Calculated properties

1. ZnSiN2 (zinc silicon nitride) (R3m): PET-MAD-S 1.6 (machine-learned potential) cell volume V (hexagonal axes, 12 atoms) 125.3 Å³, volume per atom 10.44 Å³
2. huebnerite manganese tungstate: r2SCAN meta-GGA cell volume V (Z = 2) 136.8 Å³, volume per atom 11.40 Å³
3. In6S7 (hexaindium heptasulfide) (P21/m): optB86b-vdW cell volume V 601.9 Å³, number of atoms in the cell 26
4. Ge3As2Sb (C2/m): r2SCAN+D3(BJ) cell volume V 595.1 Å³, number of atoms in the cell 24, volume per atom 24.79 Å³
5. Cd4MgO8Zn3 (P1): r2SCAN meta-GGA cell volume V 223.1 Å³, number of formula units Z 1
6. AgPt (I41/amd): r2SCAN meta-GGA cell volume V (Z = 4) 129.2 Å³
7. ThCr2Si2-type As2BaPd2 (I4/mmm): optB86b-vdW cell volume V 211.8 Å³, number of formula units Z 2
8. Ga4Ge3O14Si (R-3m): DFT (PBEsol) cell volume V (hexagonal axes) 622.6 Å³, number of formula units Z 3
9. KLiMgTe2 (I-4m2): rSCAN cell volume V 312.1 Å³, number of atoms in the cell 10
10. HLa2PtRh (Amm2): r2SCAN+rVV10 cell volume V (Z = 2) 197.3 Å³
11. Ba3Ge2O9Si (R-3m): DFT-LDA cell volume V (hexagonal axes) 557.1 Å³, number of atoms in the cell 45
12. NbO3S5TaW2 (Cm): r2SCAN meta-GGA cell volume V 388.3 Å³, number of formula units Z 2, volume per atom 16.18 Å³
13. Ir2MgNiZn2Zr3 (Amm2): SevenNet-0 (machine-learned potential) (remark: doubtful: it relaxed to a cell whose proportions differ from the given one's by over 8%) cell volume V 312.6 Å³, number of atoms in the cell 18
14. CuMnO2Tl (Ima2): r2SCAN meta-GGA cell volume V 309.4 Å³, number of formula units Z 4
15. V6Mo (R-3): BEEF-vdW cell volume V (hexagonal axes, 21 atoms) 289.9 Å³
16. Ge3La3Rh2 (Cmcm): r2SCAN meta-GGA cell volume V 736.0 Å³, number of formula units Z 4
17. I6InNa2Sc (R3): r2SCAN meta-GGA cell volume V (hexagonal axes) 1188 Å³, number of atoms in the cell 30
18. Cr3Cu (Pm-3n): SevenNet-0 (machine-learned potential) cell volume V (8 atoms) 91.75 Å³
19. Ag2ScSi2 (I4/mmm): DFT (PBEsol) cell volume V (10 atoms) 169.9 Å³, volume per atom 16.99 Å³
20. AuCsIn4RbTl2 (P4/nmm): r2SCAN+rVV10 cell volume V (Z = 2) 572.4 Å³
21. PtGe2 (Pnnm): HSE06 hybrid DFT cell volume V 105.2 Å³, number of atoms in the cell 6
22. HfPdTi (P4/mmm): DFT (PBEsol) cell volume V (6 atoms) 103.2 Å³
23. SSe2SnTeTi (P1): r2SCAN meta-GGA cell volume V (6 atoms) 189.7 Å³, volume per atom 31.62 Å³
24. CdHgS4Zn2 (P3m1): DFT (PBEsol) cell volume V (8 atoms) 176.3 Å³
25. Lu6N2O3 (C2/m): r2SCAN meta-GGA cell volume V (Z = 2) 313.4 Å³
26. La2N3Zr (Immm): r2SCAN meta-GGA cell volume V (12 atoms) 190.3 Å³
27. NiSn3 (P63/m): r2SCAN+rVV10 cell volume V 171.3 Å³, number of formula units Z 2
28. AlAsInSb (P3m1): DFT-LDA cell volume V 110.7 Å³, number of formula units Z 1
29. KGdP2O7·2H2O (P21/c): r2SCAN meta-GGA cell volume V (68 atoms) 833.0 Å³
30. Ir3BeGa2 (P4mm): r2SCAN meta-GGA cell volume V 230.9 Å³, number of atoms in the cell 18
31. ClPZn2 (P3m1): SevenNet-l3i5+D3(BJ) (machine-learned potential) cell volume V 90.11 Å³, number of atoms in the cell 4
32. Ba2H3N3Sr4 (C2/m): PET-OMAD-S (machine-learned potential) cell volume V 482.6 Å³, number of formula units Z 2